{"compound": "tetragonal Pd7 W1", "space_group": "I4/mmm", "method": "r²SCAN", "reflectance at a wavelength of 450 nm [%]": 64, "reflectance at a wavelength of 550 nm [%]": 64, "reflectance at a wavelength of 633 nm [%]": 69, "reflectance at a wavelength of 650 nm [%]": 69}
{"compound": "tetragonal La1 Mg2 Sn1", "space_group": "P4/mmm", "method": "r²SCAN", "average interband ε₂ between 800 and 2500 nm": 23}
{"compound": "orthorhombic Br4 Os1", "space_group": "Pbca", "method": "r²SCAN+rVV10", "compression modulus [GPa]": 17}
{"compound": "triclinic Ag2Mo2O7", "system": "Va_O^0, 2i site at (0.37, 0.99, 0.22), O-rich conditions", "method": "r²SCAN", "defect formation energy (no ionic relaxation) [eV]": 5.26, "variation of the total magnetic moment [μ_B]": 0.0}
{"compound": "tetragonal Fe1 Ni1 P2 Sc1", "space_group": "I-4m2", "method": "r²SCAN + spin-orbit coupling", "Ni orbital moment for magnetization along the c axis [μ_B]": 0.009, "nickel orbital moment m_orb for S ∥ a [μ_B]": 0.002}
{"compound": "monoclinic ordered Au2Ga0.5Al0.5", "space_group": "P21/c", "method": "r²SCAN", "ρλ along the worst axis [×10⁻¹⁶ Ω m²]": 13.4}
{"compound": "triclinic Hg1 I6 In2 U1", "space_group": "P1", "method": "r²SCAN+U shifted to the HSE06 gap", "calculated absorption onset relative to the band gap [eV]": 0.07, "direct absorption edge (α = 10 μm⁻¹) [eV]": 3.64, "direct absorption coefficient at 589 nm [per μm]": 2.3, "theoretical maximum power conversion efficiency of a 0.5 μm thick solar cell from direct absorption [%]": 24.2}
{"compound": "trigonal ordered Ti0.8Zr0.2SSe", "space_group": "P3m1", "method": "HSE06+D3(BJ)", "DOS near EF (about ±0.4 eV) [states/eV per atom]": 0.148}
{"compound": "monoclinic As1 Au2 P2", "space_group": "C2/m", "method": "r²SCAN", "calculated bandgap energy [eV]": 0.0}
{"compound": "Pd6PtIn2", "space_group": "Fmmm", "method": "r²SCAN", "D(EF) [per eV per atom]": 0.44}
{"compound": "monoclinic B4 Ni5 Y2", "space_group": "C2/m", "method": "r²SCAN", "remark": "metallic, and in good metals electrons carry most of the heat", "bulk/shear modulus ratio": 2.02, "longitudinal speed of sound [km s⁻¹]": 6.49, "shear wave velocity [km s⁻¹]": 3.54, "average sound velocity [km s⁻¹]": 3.95, "Debye temp. [K]": 517, "minimum lattice thermal conductivity [W/m-K]": 1.5}
{"compound": "hexagonal B1 Ge2 Ir3 Sc3", "space_group": "P-62m", "method": "r²SCAN", "volume [Å3/atom]": 15}
{"compound": "hexagonal In1 Te1", "space_group": "P63/mmc", "system": "temperature: 600, bands: hse06, carriers: holes, doping: 19", "method": "AMSET without the carriers' screening of phonons (r²SCAN's bands fitted to HSE06's, with spin-orbit coupling)", "fraction of hole scattering due to polar phonons in the pure crystal at 600 K [%]": 88, "Fröhlich scattering rate for holes in the pristine material at 600 K [per ps]": 70.9, "AMSET-predicted Seebeck coefficient α at nh = 10¹⁹ cm⁻³ and T = 600 K [μV/K]": 269}
{"compound": "rhombohedral C2 K1 Ni1 O6", "space_group": "R-3", "method": "r²SCAN+U", "orbital-resolved DOS at EF for Ni 3d (eV⁻¹ per Ni atom)": 0.19, "orbital-resolved DOS at EF for C 2p (eV⁻¹ per C atom)": 0.002, "orbital-resolved DOS at EF for O 2p (eV⁻¹ per O atom)": 0.28}
{"compound": "monoclinic Ag1 Pa1 S4 Tl2", "space_group": "P2/m", "method": "r²SCAN+rVV10 shifted to the HSE06 gap", "long-wavelength limit of the optical refractive index n∞": 2.95, "ion-clamped dielectric constant": 8.68, "n(589 nm)": 3.56, "birefringence Δn at long wavelengths": 0.327, "optical anisotropy Δn (589 nm)": 0.571, "direct absorption edge (α = 1 μm⁻¹) [eV]": 1.59}
{"compound": "tetragonal Ag1 Al1 La2", "space_group": "P4/mmm", "method": "r²SCAN", "⟨q_Bader⟩(La) [e]": 1.16, "⟨q_Bader⟩(Ag) [e]": -1.12, "⟨q_Bader⟩(Al) [e]": -1.20}
{"compound": "Hf3Zr3TaN8", "space_group": "R-3m", "method": "r²SCAN", "reflectance at a wavelength of 450 nm [%]": 9, "reflectance at a wavelength of 550 nm [%]": 68, "reflectance at a wavelength of 633 nm [%]": 81, "reflectance at a wavelength of 650 nm [%]": 81}
{"compound": "Sr(In0.625Y0.375)2O4", "space_group": "Pnma", "system": "random solid solution", "method": "HSE06", "calculated band gap with SOC [eV]": 4.16}
{"compound": "tetragonal Cl5 Cs3 Pd1", "space_group": "P4/mbm", "method": "r²SCAN+rVV10", "hull distance [meV per atom]": 12, "atomisation energy per atom [eV per atom]": 3.31, "ρ [g/cm^3]": 3.71}
{"compound": "orthorhombic Ba1 Cu1 Se3 Y1", "space_group": "Cmcm", "method": "r²SCAN+rVV10 shifted to the HSE06 gap", "long-wavelength limit of the optical refractive index n∞": 2.55, "ion-clamped dielectric constant": 6.52, "n(589 nm)": 2.75, "birefringence Δn at long wavelengths": 0.074, "optical anisotropy Δn (589 nm)": 0.089, "direct absorption edge (α = 1 μm⁻¹) [eV]": 2.50}
{"compound": "rhombohedral La1 Se2 Tl1", "space_group": "R-3m", "method": "r²SCAN+rVV10", "calculated bandgap energy [eV]": 1.9}
{"compound": "tetragonal Au4 Bi1 Mg5", "space_group": "P4/mmm", "method": "r²SCAN", "⟨q_Bader⟩(Mg) [e]": 1.59, "⟨q_Bader⟩(Au) [e]": -1.76, "⟨q_Bader⟩(Bi) [e]": -0.95}
{"compound": "tetragonal Fe4 Ni1 Pd3", "space_group": "I4/mmm", "system": "biaxially strained by +1.6% in the (001) plane", "method": "EAM (force field)", "volume [Å3/atom]": 13}
{"compound": "PtAs2", "space_group": "Pa-3", "system": "interstitial H, in the growth that favours it most", "method": "r²SCAN with HSE06 band edges", "E_form (EF at midgap) [eV]": 1.94}